Calculations on RbCaBr2Cl (P4/mbm) with r2SCAN+rVV10 yield a VB1–VB2 splitting of 0.00 eV.

With r²SCAN, we obtain for CaGaSi (I41md) a Ca 3d partial density of states at the Fermi level per eV per Ca atom of 0.40, a Ga 4s partial density of states at the Fermi level per eV per Ga atom of 0.049, a Ga 4p partial density of states at the Fermi level per eV per Ga atom of 0.28 and a Si 3p partial density of states at the Fermi level per eV per Si atom of 0.22.